AuPdNb₆ (space group Pm3̄, #200) by PET-OMAD-S (machine-learned potential) → conventional cell volume 136.9 Å³, number of formula units Z 1
TiPd₂Te₆ (space group C2/m, #12) by r²SCAN+rVV10 → conventional cell volume (18 atoms) 489.6 Å³